Simulation summary

[SCAN] CaBi2Mn3O11 (space group Pn-3): volume of the conventional unit cell = 738.5 Å³, number of formula units Z = 4
[r2SCAN] cubic Be15MnS16 (space group I-43m): volume of the conventional unit cell (64 atoms) = 953.0 Å³